crystal, symmetry, functional, remark, result
Ho4PdZn3, P4/mmm, r²SCAN, 4f moments left out, M_tot 0.00 μB per formula unit
Sc₄GaS₅, No. 166, r²SCAN, -, magnetic moment 0.00 μB/formula unit